Simulation summary

C₃I₃N₃ (R3̄c) by rVV10 (remark: doubtful) => hole mass (harmonic mean over directions) 1.378 m_e